{"formula": "NbTa2W5", "sg": "Pm, monoclinic", "xc": "r2SCAN", "volume of the unit cell [Å³]": 132.2, "number of formula units Z": 1}
{"formula": "La3AlC", "sg": "Pm-3m", "xc": "PBEsol", "volume of the unit cell (5 atoms) [Å³]": 135.2}
{"formula": "La2Au2Ge3", "sg": "Cmcm, orthorhombic", "xc": "r2SCAN", "cell volume (Z = 4) [Å³]": 627.2}
{"formula": "Mg10TlIn", "sg": "C2, monoclinic", "xc": "PBE", "cell volume (Z = 2) [Å³]": 555.6}
{"formula": "cassiterite (SnO2)", "xc": "PBEsol", "volume of the conventional unit cell [Å³]": 72.69, "number of atoms in the cell": 6}
{"formula": "Al5BN6", "sg": "P-62m, hexagonal", "xc": "rVV10", "unit cell volume [Å³]": 151.2, "number of formula units Z": 1}
{"formula": "CuHg2AlS4", "sg": "I-42m, tetragonal", "xc": "r2SCAN", "conventional cell volume (16 atoms) [Å³]": 350.3}
{"formula": "In2AlAsSb2", "sg": "Pm, monoclinic", "xc": "r2SCAN", "cell volume (Z = 2) [Å³]": 370.6}
{"formula": "ZnCm2(SO4)2(TeO3)2", "sg": "P-1, triclinic", "xc": "r2SCAN", "cell volume [Å³]": 299.9, "number of atoms in the cell": 21}
{"formula": "TiCuAl4", "sg": "I4/mmm, tetragonal", "xc": "r2SCAN", "volume of the unit cell [Å³]": 221.6, "number of formula units Z": 2}
{"formula": "NaNbSe2", "sg": "P63/mmc, hexagonal", "xc": "MACE-MPA-0 (machine-learned potential)", "unit cell volume (Z = 2) [Å³]": 166.7, "volume per atom [Å³]": 20.84}
{"formula": "Ti4CN", "sg": "I-4m2, tetragonal", "xc": "N12", "unit-cell volume (Z = 2) [Å³]": 150.4, "volume per atom [Å³]": 12.53}
{"formula": "C12H12Br4CuN2", "sg": "P-1", "xc": "rVV10", "unit cell volume [Å³]": 378.6, "number of atoms in the cell": 31, "volume per atom [Å³]": 12.21}
{"formula": "IrCu2", "sg": "Immm, orthorhombic", "xc": "HSE06", "unit cell volume [Å³]": 77.05, "number of atoms in the cell": 6}
{"formula": "BaMg2Cu2", "sg": "I4/mmm, tetragonal", "xc": "HSE06", "cell volume (10 atoms) [Å³]": 245.3}
{"formula": "ordered Hf0.25Zr0.75N", "sg": "Pm-3m, cubic", "xc": "PET-OMAD-S (machine-learned potential)", "cell volume V (8 atoms) [Å³]": 93.34, "volume per atom [Å³]": 11.67}
{"formula": "Ca2NBr", "sg": "R-3m", "xc": "r2SCAN", "volume of the unit cell (hexagonal axes) [Å³]": 245.5, "number of formula units Z": 3}
{"formula": "Rb2PtCl2F4", "sg": "I4/mmm", "xc": "r²SCAN+rVV10", "volume of the conventional unit cell (18 atoms) [Å³]": 352.6}
{"formula": "AlB2-type VB2", "sg": "P6/mmm", "xc": "PBEsol", "cell volume (3 atoms) [Å³]": 22.99}
{"formula": "GaAl3PSb3", "sg": "Pm, monoclinic", "xc": "r2SCAN", "unit cell volume [Å³]": 214.8, "number of formula units Z": 1}
{"formula": "Rb3NbTe4", "sg": "I-42m", "xc": "PBEsol", "volume of the unit cell (Z = 2) [Å³]": 899.2}
{"formula": "RhBiAs", "sg": "P21/c, monoclinic", "xc": "r2SCAN", "unit cell volume [Å³]": 251.9, "number of formula units Z": 4, "volume per atom [Å³]": 20.99}
{"formula": "LiFePO4", "sg": "Pnma", "xc": "PET-OMat-S (machine-learned potential)", "remark": "not the ground state", "cell volume V (28 atoms) [Å³]": 301.5}
{"formula": "AuAg2", "sg": "I4/mmm, tetragonal", "xc": "EAM (force field)", "cell volume V [Å³]": 103.3, "number of formula units Z": 2, "volume per atom [Å³]": 17.21}